r2SCAN+rVV10 run on La6IrPt2Br3 [C2/m] finished: E_hull = 0.0 meV/atom, cohesive energy of the solid = 5.59 eV/atom, DOS at the Fermi level = 0.71 per eV per atom, bare electronic specific heat coefficient γ = 20.2 mJ/(mol K²), volumetric mass density = 7.61 g cm⁻³, ΔH_f (incl. SOC) = -1.438 eV/atom
r²SCAN run on Mg2TaPd8 [C2/m] finished: E_hull = 79 meV/atom, cohesive energy of the solid = 4.50 eV/atom, DOS at the Fermi level = 0.51 per eV per atom, bare electronic specific heat coefficient γ = 13.2 mJ/(mol K²), volumetric mass density = 10.64 g cm⁻³, ΔH_f (incl. SOC) = -0.485 eV/atom
r²SCAN run on Ni9S8 [Fm-3m] finished: E_hull = 26 meV/atom, cohesive energy of the solid = 4.30 eV/atom, DOS at the Fermi level = 0.74 per eV per atom, bare electronic specific heat coefficient γ = 29.6 mJ/(mol K²), volumetric mass density = 5.20 g cm⁻³; vs measured: Ni9S8 (godlevskite, C222): density = 5.273 g/cm³ (calculated from X-ray cell)
r²SCAN run on Ca3Ag8Ga3 [Immm] finished: E_hull = 85 meV/atom, cohesive energy of the solid = 2.91 eV/atom, DOS at the Fermi level = 0.45 per eV per atom, bare electronic specific heat coefficient γ = 15.0 mJ/(mol K²), volumetric mass density = 6.79 g cm⁻³
r²SCAN run on La8Mg3Co2 [C2/m] finished: E_hull = 90 meV/atom, cohesive energy of the solid = 3.54 eV/atom, DOS at the Fermi level = 0.84 per eV per atom, bare electronic specific heat coefficient γ = 25.7 mJ/(mol K²), volumetric mass density = 5.61 g cm⁻³
r²SCAN run on Ba2Ag3Ga5 [P-4m2] finished: E_hull = 34 meV/atom, cohesive energy of the solid = 3.05 eV/atom, DOS at the Fermi level = 0.41 per eV per atom, bare electronic specific heat coefficient γ = 9.8 mJ/(mol K²), volumetric mass density = 6.76 g cm⁻³
r²SCAN run on Sc4Hf2Zr [Immm] finished: E_hull = 54 meV/atom, cohesive energy of the solid = 4.89 eV/atom, DOS at the Fermi level = 0.82 per eV per atom, bare electronic specific heat coefficient γ = 13.51 mJ/(mol K²), volumetric mass density = 6.29 g cm⁻³, ΔH_f (incl. SOC) = 0.045 eV/atom
r²SCAN run on La3Cu4Zn2 [C2/m] finished: E_hull = 16 meV/atom, cohesive energy of the solid = 3.62 eV/atom, DOS at the Fermi level = 0.66 per eV per atom, bare electronic specific heat coefficient γ = 13.95 mJ/(mol K²), volumetric mass density = 6.93 g cm⁻³